DFT results

| Formula | Space group | Case | Method | Result |
|---|---|---|---|---|
| triclinic Tb2Cu(SO4)2(TeO3)2 | P-1 | - | r2SCAN | isochoric molar heat capacity at 50 K 76 J/(mol K); isochoric molar heat capacity at 100 K 178 J/(mol K); isochoric molar heat capacity at 200 K 300 J/(mol K); isochoric molar heat capacity at 298 K 372 J/(mol K); isochoric molar heat capacity at 600 K 466 J/(mol K); isochoric molar heat capacity at 1000 K 500 J/(mol K) |
| cubic intermetallic LiIrNiGa | F-43m | keeping the MgIrNiGa lattice | PBEsol+DMFT | Sommerfeld coefficient γ 5.272 mJ/(mol K²) |
| orthorhombic La3NiRh2In2Sn | Amm2 | - | r2SCAN | convex hull distance ΔE_hull 4 meV per atom; atomisation energy per atom 4.70 eV per atom; density of states at the Fermi level 0.61 per eV per atom; unrenormalized Sommerfeld coefficient γ0 12.87 mJ/(mol K²); mass density 8.35 g/cm³; ΔEf with SOC -0.767 eV per atom |
| cubic Co3PtN (cobalt platinum nitride) | Pm-3m | +2% (001) biaxial strain, out-of-plane dimension fixed | PBEsol+DMFT | Sommerfeld coefficient γ 99.10 mJ/(mol K²) |
| hexagonal Lu6MoSb2 (lutetium molybdenum antimonide) | P-62m | - | r2SCAN+rVV10 | convex hull distance ΔE_hull 0.0 meV per atom; atomisation energy per atom 4.95 eV per atom; density of states at the Fermi level 0.26 per eV per atom; unrenormalized Sommerfeld coefficient γ0 5.40 mJ/(mol K²); mass density 10.07 g/cm³; ΔEf with SOC -0.605 eV per atom |
| cubic intermetallic TiW3 | Fm-3m | - | r2SCAN | convex hull distance ΔE_hull 35 meV per atom; atomisation energy per atom 7.19 eV per atom; density of states at the Fermi level 0.78 per eV per atom; unrenormalized Sommerfeld coefficient γ0 7.36 mJ/(mol K²); mass density 15.77 g/cm³; ΔEf with SOC -0.031 eV per atom |
| monoclinic intermetallic La2AlSn | P21/m | - | r2SCAN | convex hull distance ΔE_hull 36 meV per atom; atomisation energy per atom 4.40 eV per atom; density of states at the Fermi level 0.44 per eV per atom; unrenormalized Sommerfeld coefficient γ0 4.16 mJ/(mol K²); mass density 5.65 g/cm³; ΔEf with SOC -0.723 eV per atom |
| orthorhombic ordered Zr2.5Ti2.5Sn3 | Amm2 | - | r2SCAN | convex hull distance ΔE_hull 4 meV per atom; atomisation energy per atom 5.02 eV per atom; density of states at the Fermi level 0.60 per eV per atom; unrenormalized Sommerfeld coefficient γ0 11.20 mJ/(mol K²); mass density 7.08 g/cm³; ΔEf with SOC -0.556 eV per atom |
| rhombohedral intermetallic Rh2AgSn4 | R-3m | - | r2SCAN | convex hull distance ΔE_hull 59 meV per atom; atomisation energy per atom 4.12 eV per atom; density of states at the Fermi level 0.38 per eV per atom; unrenormalized Sommerfeld coefficient γ0 6.23 mJ/(mol K²); mass density 8.82 g/cm³; ΔEf with SOC -0.285 eV per atom |
| monoclinic intermetallic Ba5IrAg | C2/c | - | r2SCAN | convex hull distance ΔE_hull 47 meV per atom; atomisation energy per atom 3.06 eV per atom; density of states at the Fermi level 0.62 per eV per atom; unrenormalized Sommerfeld coefficient γ0 10.22 mJ/(mol K²); mass density 4.58 g/cm³; ΔEf with SOC -0.161 eV per atom |
| rhombohedral intermetallic Y2Ni3Rh | R-3m | - | r2SCAN | convex hull distance ΔE_hull 36 meV per atom; atomisation energy per atom 5.09 eV per atom; density of states at the Fermi level 0.98 per eV per atom; unrenormalized Sommerfeld coefficient γ0 13.86 mJ/(mol K²); mass density 8.05 g/cm³ |
| spinel MgSc2Te4 | - | - | r2SCAN+rVV10 | vib. entropy (50 K) 44.1 J/(mol K); vib. entropy (100 K) 111.3 J/(mol K); vib. entropy (200 K) 210.0 J/(mol K); vib. entropy (298 K) 275.1 J/(mol K); vib. entropy (600 K) 394.1 J/(mol K); vib. entropy (1000 K) 483.0 J/(mol K) |
| orthorhombic Sn2GeSe3 | Immm | - | r2SCAN+rVV10 | convex hull distance ΔE_hull 67 meV per atom; atomisation energy per atom 3.52 eV per atom; density of states at the Fermi level 0.017 per eV per atom; unrenormalized Sommerfeld coefficient γ0 0.24 mJ/(mol K²); mass density 6.02 g/cm³; ΔEf with SOC -0.325 eV per atom |
| Nb2CS MAX phase | - | - | r2SCAN | vib. entropy (50 K) 5.6 J/(mol K); vib. entropy (100 K) 24.4 J/(mol K); vib. entropy (200 K) 62.8 J/(mol K); vib. entropy (298 K) 93.2 J/(mol K); vib. entropy (600 K) 155.6 J/(mol K); vib. entropy (1000 K) 204.8 J/(mol K) |
| monoclinic Ti2AsSe6 | C2/m | - | r2SCAN+rVV10 | convex hull distance ΔE_hull 52 meV per atom; atomisation energy per atom 4.09 eV per atom; density of states at the Fermi level 0.28 per eV per atom; unrenormalized Sommerfeld coefficient γ0 6.03 mJ/(mol K²); mass density 5.15 g/cm³ |
| InGaPAs | P3m1 | - | PET-OMAD-S (machine-learned potential) | entropy at 298.15 K 133.96 J/(mol K) |